MgCo2Pb (space group P4/mmm) was studied in r²SCAN, where its volume equals 14.7 Å³/atom. Within r²SCAN+U, the (100) surface of double perovskite Ba2MnWO6 (space group Fm-3m) (ending in MnWO4 over O, from the bulk band edges) is found to have a surface ionization energy of 5.57 eV.